DFT results

Within DFT (PBEsol), AsGaIn4P4 [R3m] is found to have a Voigt–Reuss–Hill shear modulus of 32.70 GPa, a Hill-averaged Young's modulus of 84.22 GPa, a C11 of 114.6 GPa, a C12 of 43.75 GPa, a C13 of 37.54 GPa and a C33 of 128.4 GPa. fcc Pt(111) on trigonal Ni2In3(0001) was studied in r2SCAN+rVV10, where its interface separation energy equals 3.17 J/m², its shortest film–substrate distance equals 2.52 Å and its contact potential across the interface equals 1.40 eV. Within r2SCAN+rVV10, bcc Li(100) on hexagonal SrPd5(10-10), coincidence cell 2 is found to have an interface separation energy of 2.92 J/m², a shortest film–substrate distance of 2.33 Å and a contact potential across the interface of -2.25 eV. Within B3LYP, Al5As3InP3 [P3m1] is found to have a calculated smallest direct gap of 2.455 eV. Within HSE06 + spin-orbit coupling, electrons in beta-SrCN2 [R-3m] is found to have a thermopower at 600 K for a doping level of 1e+18 cm⁻³ of -515 μV K⁻¹, a thermopower at 600 K for a doping level of 1e+19 cm⁻³ of -318 μV K⁻¹ and a thermopower at 600 K for a doping level of 1e+20 cm⁻³ of -140 μV K⁻¹. A neutral Cd vacancy defect (v_Cd) in ordered Cd0.75Zn0.25Te [I-42m] (Wyckoff 4d, x = 0, y = 0.5, z = 0.25, cadmium-rich growth conditions) was studied in r2SCAN+rVV10, where its ΔEf equals 2.70 eV. A neutral O vacancy defect (v_O) (site 2 of 6) in scandium zinc aluminum oxide ScZn3AlO6 [R3m] (vs. pure elements, 33 atoms/cell) was studied in r2SCAN+rVV10, where its ΔEf equals 4.23 eV. P2Pd7Sb2Sr [C2/m] was studied in r2SCAN meta-GGA, where its spectral width of the indefinite-permittivity range equals 0.00 eV and its interband ε2 averaged over 800–2500 nm equals 32. Within r2SCAN meta-GGA, Nb6NiCu intermetallic [I4/mmm] is found to have a worst-axis ρ0λ of 15.3 ×10⁻¹⁶ Ω m². the silver gold bromide AgAuBr3 [P-1] was studied in r2SCAN+rVV10, where its Ag-4d N(EF) per eV per Ag atom equals 0.098, its Au-5d N(EF) per eV per Au atom equals 0.33 and its Br-4p N(EF) per eV per Br atom equals 0.23. Within r2SCAN+rVV10, GeORbSe2Tl [C2/m] is found to have an occupation n_4p per Rb atom of 6.0, an occupied Rb 4p band centre relative to the VBM of -10.62 eV, an occupation n_6s per Tl atom of 1.9, an occupied Tl 6s band centre relative to the VBM of -4.32 eV, an occupation n_6p per Tl atom of 0.9 and an occupied Tl 6p band centre relative to the VBM of -1.88 eV. the silver iron molybdenum oxide AgFe2Mo3O12 [P-1] was studied in r2SCAN+U, where its calculated Kane energy EP of the lowest direct interband transition equals 0.00 eV, its calculated absorption onset relative to the band gap equals 0.05 eV, its birefringence at 589 nm equals 0.164 and its real part of the complex refractive index at 589 nm equals 2.43. Within r2SCAN meta-GGA, the lanthanum molybdenum carbide La2Mo2C3 [C2/m] is found to have an unscreened free-electron (Drude) plasma energy of 2.83 eV, a minimum unscreened plasma energy over polarizations of 2.21 eV, a lowest plasmon frequency of 14.81 eV, a −ε′/ε″ (633 nm) of 0.04, a solar-weighted absorptance of an optically thick sample of 48 % and a visible light transmission (VLT) through a 10 nm film of 34 %. Within r2SCAN+rVV10, Ag2PSbSr2 [P-6m2] (absolute temperature 600 K) is found to have a lattice heat conductivity of 0.78 W m⁻¹ K⁻¹, a lattice contribution to thermal conductivity in the isotopically pure limit of 0.78 W m⁻¹ K⁻¹, a lattice thermal conductivity of a polycrystal with 100 nm grains of 0.66 W m⁻¹ K⁻¹, a thermal diffusivity α (lattice only) of 0.49 mm²/s, a volumetric heat capacity at constant volume of 1.61 MJ/(m³ K) and a heat-capacity-weighted mean anharmonic linewidth relative to frequency (%) of 7.1. A Zr-for-Y substitution (Zr_Y) in yttrium scandium nitride Y2ScN3 [P-3m1] was studied in DD-RSH-CAM (remark: further charges may be stable), where its transition level ε(0/+) measured from the VBM equals 0.99 eV and its transition level ε(0/+) measured down from the CBM equals 0.00 eV. Within r2SCAN meta-GGA, AgZn5 [P-62m] is found to have an atomic volume of 14.5 Å³ per atom. Within r2SCAN+U, the yttrium chromium tungsten oxide YCrW2O8 [P2/c] is found to have an incompressibility of 178 GPa. Within r2SCAN+rVV10 with HSE06 band edges, a Cd antisite on the Se site (Cd_Se) in ordered Mg0.5Cd0.5Se [R3m] (site at 0 0 0.88, multiplicity 3, Wyckoff letter a) is found to have a transition level ε(+/2+) measured from the VBM of 1.42 eV, a transition level ε(+/2+) measured down from the CBM of 0.89 eV, a transition level ε(0/+) measured from the VBM of 1.49 eV and a transition level ε(0/+) measured down from the CBM of 0.82 eV. Within r2SCAN+rVV10, C17H14ClN3O4S [P-1] is found to have an E_hull of 327 meV atom⁻¹, an E_coh per atom of 4.99 eV per atom and a density ρ of 1.57 g/cc. Sc5MgAu4 [P4/mmm] was studied in r2SCAN meta-GGA, where its incompressibility equals 88 GPa. Within r2SCAN+rVV10, Rh(001) bonded to SiC(10−10) (4H structure) is found to have a vertical distance across the interface of 1.59 Å. N2O3Zr8 [R-3m] was studied in r2SCAN meta-GGA, where its ΔEf equals -1.83 eV per atom. Within r2SCAN meta-GGA, AsGe5Y8 [I-4] is found to have an atomic volume of 24.5 Å³ per atom. Within r2SCAN+rVV10 and r2SCAN, the barium zirconium sulfide Ba3Zr2S7 [I4/mmm] is found to have a mean polar LO phonon energy of 34 meV.